Simulation summary

Calculations on Sb2Se2Te [Cm] with rVV10 yield a unit cell volume of 300.8 Å³ and a number of atoms in the cell of 10.
With r2SCAN+D3(BJ)-ATM, we obtain for α-lithia a unit cell volume (Z = 4) of 93.89 Å³.
With SevenNet-l3i5 (machine-learned potential), we obtain for ordered In0.25Ga0.75N [P-4m2] a unit cell volume of 102.2 Å³ and a number of atoms in the cell of 8.
Calculations on nickel monosulfide [Fm-3m] with GGA-PBE yield a unit cell volume of 106.5 Å³ and a number of formula units Z of 4.
With r²SCAN, we obtain for Hf2GeO2 [P-1] a unit cell volume of 1163 Å³ and a number of atoms in the cell of 80.
With HSE, we obtain for fergusonite lutetium niobate [C2/c] a unit cell volume of 285.1 Å³ and a number of formula units Z of 4.
With r2SCAN+rVV10, we obtain for Rb3Tl2InCl6 [C2/m] a unit cell volume of 805.7 Å³ and a number of formula units Z of 2.
Calculations on silicon carbide [Cmmm] with PET-OMAD-S+D3(BJ) (machine-learned potential) yield a unit cell volume of 112.9 Å³ and a number of formula units Z of 4.
With r²SCAN, we obtain for Li2PaF7 (lithium protactinium fluoride) [R3m] a unit cell volume (hexagonal axes, Z = 3) of 601.8 Å³.
Calculations on InAl2N2As [P3m1] with revPBE+D3(BJ) yield a unit cell volume of 87.22 Å³ and a number of formula units Z of 1.
With r²SCAN, we obtain for Cu3Mg5O8 (copper magnesium oxide) [Pccm] a unit cell volume (Z = 2) of 299.8 Å³ and a volume per atom of 9.370 Å³.
With PET-OMat-S (machine-learned potential), we obtain for La2C2N4IBr [Pm] a unit cell volume of 180.5 Å³ and a number of formula units Z of 1.
With r²SCAN, we obtain for Mn7Fe intermetallic [P4/mmm] a unit cell volume of 110.5 Å³ and a number of formula units Z of 1.
Calculations on Ga2Al2P3Sb [C2] with SG4 yield a unit cell volume of 351.8 Å³ and a number of formula units Z of 2.
Calculations on face-centered tetragonal indium with GGA-PBEsol yield a unit cell volume of 51.16 Å³ and a number of atoms in the cell of 2.
With r²SCAN, we obtain for Ti4NbN [C2/c] a unit cell volume (Z = 4) of 365.5 Å³.
With r²SCAN, we obtain for InNb6N3 [P63/mmc] a unit cell volume (20 atoms) of 287.6 Å³.
Calculations on Rb2CrCl4 [I4/mmm] with SevenNet-0 (machine-learned potential) yield a unit cell volume of 414.7 Å³ and a number of atoms in the cell of 14.
With GGA-PBEsol, we obtain for Mn3Co4 intermetallic [I4/mmm] a unit cell volume (14 atoms) of 153.7 Å³.
With r²SCAN, we obtain for In5Al2As4Sb3 [R3m] a unit cell volume (hexagonal axes, 42 atoms) of 1244 Å³.
With vdW-DF3-opt2, we obtain for ytterbium dialuminide [Fd-3m] a unit cell volume of 478.3 Å³, a number of atoms in the cell of 24 and a volume per atom of 19.93 Å³.
Calculations on W2Te3Se [Pmn2_1] with r2SCAN+rVV10 yield a unit cell volume of 301.2 Å³ and a number of formula units Z of 2.
Calculations on MoRuNi2 [I4/mmm] with LAK yield a unit cell volume (8 atoms) of 104.2 Å³ and a volume per atom of 13.03 Å³.
With PET-OMAD-S+D3(BJ) (machine-learned potential), we obtain for Mg4Hg6Te3S5Se2 [C2] a unit cell volume of 1065 Å³ and a number of atoms in the cell of 40.
With GGA-PBEsol, we obtain for TaNbCN [Imm2] a unit cell volume of 87.44 Å³ and a number of formula units Z of 2.
Calculations on NbAu [Cmme] with r²SCAN yield a unit cell volume (Z = 4) of 141.3 Å³.
Calculations on strontium zirconium oxide [Cmcm] with GGA-PBEsol yield a unit cell volume of 550.2 Å³ and a number of atoms in the cell of 40.
With r²SCAN, we obtain for V2Mn3Ga intermetallic [Cmmm] a unit cell volume (Z = 2) of 164.3 Å³.
With vdW-DF, we obtain for CdHg2Zn2S5 (cadmium mercury zinc sulfide) [R3m] a unit cell volume (hexagonal axes) of 766.0 Å³, a number of atoms in the cell of 30 and a volume per atom of 25.53 Å³.
Calculations on PdAsS [C2/c] with r2SCAN+rVV10 yield a unit cell volume of 471.6 Å³, a number of formula units Z of 8 and a volume per atom of 19.65 Å³.
Calculations on TaSnSe4 (tantalum tin selenide) [P2/m] with PBE+D3(BJ) yield a unit cell volume (6 atoms) of 145.3 Å³.
Calculations on BaAc2GeSe2 [P-3m1] with r2SCAN+rVV10 yield a unit cell volume (Z = 1) of 205.9 Å³.